Calculated properties

[PBEsol+DMFT] tetragonal CoFe4Mn4 in I4/mmm: linear specific heat coefficient γ = 67.770 mJ/(mol K²)
[PBEsol+DMFT] tetragonal Lu3Ni2O6 in I4/mmm, at the lattice parameters of La3Ni2O6: linear specific heat coefficient γ = 16.46 mJ/(mol K²)
[PBEsol+DMFT] tetragonal LaSi4Ti2 in I4/mmm: linear specific heat coefficient γ = 8.211 mJ/(mol K²)
[PBEsol+DMFT] trigonal As2CNV4 in P-3m1: linear specific heat coefficient γ = 19.000 mJ/(mol K²)